Simulation summary

compound, symmetry, case, functional, remark, surface ionization energy [eV]
stibnite (diantimony trisulfide), -, "(201) face, top layer S, then 2 Sb, from the bulk band edges", r2SCAN+rVV10, -, 5.6
Al2GaCu3Se6, "C2, #5", "(001) face, top layer CuGaSe2, then CuAlSe2 and CuAlSe2, from the bulk band edges", HSE, -, 5.8
Cu3TbTe3, "R-3, #148", (0001) face, r²SCAN, 4f levels left out, 4.9
sarcopside-type trinickel bis(orthophosphate), -, "(100) face, top layer O, then NiPO2, from the bulk band edges", r2SCAN+U, -, 8.2